crystal, space group, method, result
Sn5Ge2Si3, R3m, OFR2, cell volume (hexagonal axes) 823.6 Å³; number of atoms in the cell 30
CaZnGe, "F-43m, no. 216", PET-MAD-S 1.6 (machine-learned potential), conventional cell volume 259.7 Å³; number of atoms in the cell 12; volume per atom 21.64 Å³
CuZr3N, Pmmm, hybrid DFT (HSE06), unit-cell volume 86.64 Å³; number of formula units Z 1; volume per atom 17.33 Å³
Ag4BeF4, "I-42m, no. 121", hybrid DFT (HSE06), unit-cell volume 286.2 Å³; number of atoms in the cell 18; volume per atom 15.90 Å³
CaTaNb2O8, "Cmmm, no. 65", DFT (r2SCAN), volume of the conventional unit cell (Z = 2) 297.6 Å³; volume per atom 12.40 Å³
C6H14N4O4S2, P-1, r2SCAN+D4, volume of the conventional unit cell 303.1 Å³; number of atoms in the cell 30
Sr2Nb2O7 (strontium pyroniobate), "C2/m, no. 12", DFT (PBEsol), unit cell volume 386.2 Å³; number of atoms in the cell 22
FeCoPd, "P3m1, no. 156", DFT (PBE), cell volume 39.10 Å³; number of atoms in the cell 3; volume per atom 13.03 Å³
Al5PAs2Sb2, "Imm2, no. 44", DFT (PBEsol), cell volume 492.8 Å³; number of atoms in the cell 20
HfTi3Ga2N2, "P3m1, no. 156", DFT (PBEsol), volume of the unit cell 106.5 Å³; number of formula units Z 1
NpSb (neptunium antimonide), "Fm-3m, no. 225", hybrid DFT (HSE06), unit cell volume (8 atoms) 241.8 Å³; volume per atom 30.22 Å³
Li2Cu7Ga3, I4/mmm, DFT (r2SCAN), volume of the unit cell (24 atoms) 293.8 Å³
MnTe5, "P2/m, no. 10", AM05, unit cell volume 179.3 Å³; number of formula units Z 1; volume per atom 29.88 Å³
Ti3C, "Pnma, no. 62", PET-OMat-S (machine-learned potential), unit cell volume (Z = 4) 213.4 Å³
TaVCSe2, "P3m1, no. 156", HSE06+D3(BJ), unit-cell volume 74.32 Å³; number of atoms in the cell 5; volume per atom 14.86 Å³
Sc2Ru3Al, "Cmmm, no. 65", OFR2, volume of the unit cell 181.5 Å³; number of atoms in the cell 12; volume per atom 15.13 Å³
AgInSTe, "I212121, no. 24", MACE-MPA-0+D3(BJ) (machine-learned potential), volume of the unit cell 456.2 Å³; number of formula units Z 4
LaOF (lanthanum oxyfluoride), "P4/nmm, no. 129", DFT (r2SCAN), cell volume V 85.34 Å³; number of atoms in the cell 6
Y4AgSe3, R-3m, DFT (r2SCAN), volume of the unit cell (hexagonal axes) 590.2 Å³; number of atoms in the cell 24
CdCl2 (cadmium chloride), "R-3m, no. 166", PBE+D3, conventional cell volume (hexagonal axes) 225.9 Å³; number of formula units Z 3; volume per atom 25.10 Å³
NaAgRe2O8, "I-4, no. 82", SevenNet-0 (machine-learned potential), unit-cell volume (24 atoms) 358.1 Å³
Zr3AlO, "Pm-3m, no. 221", r2SCAN+rVV10, conventional cell volume (5 atoms) 86.85 Å³; volume per atom 17.37 Å³
CsLiSO4 (lithium cesium sulfate), "Pnma, no. 62", SCAN, unit cell volume 446.0 Å³; number of formula units Z 4
Ba3Ag2AuBi3, Cmcm, DFT (r2SCAN), volume of the conventional unit cell (Z = 4) 1201 Å³; volume per atom 33.35 Å³
Ga3AlO6, "P-1, no. 2", hybrid DFT (HSE06), unit-cell volume (20 atoms) 203.6 Å³
Zn(OH)F, P63mc, r2SCAN+rVV10, volume of the unit cell 79.76 Å³; number of atoms in the cell 8
La7Pt4As6, "R-3m, no. 166", DFT (r2SCAN), "cell volume (hexagonal axes, Z = 3) 1328 Å³"
CsCl-type HfOs, -, DFT (PBE), cell volume V 34.47 Å³; number of atoms in the cell 2; volume per atom 17.24 Å³
cubic SrSnO3, Pm-3m, hybrid DFT (HSE06), unit cell volume 66.65 Å³; number of atoms in the cell 5
BaY4Ga4, "Pmmn, no. 59", r2SCAN+rVV10, volume of the unit cell 500.8 Å³; number of atoms in the cell 18
L12 PtAu3, "Pm-3m, no. 221", DFT (r2SCAN), unit cell volume 67.84 Å³; number of atoms in the cell 4
Hf6CrMn3Ga2N2, "Imma, no. 74", DFT (r2SCAN), unit cell volume 859.6 Å³; number of formula units Z 4; volume per atom 15.35 Å³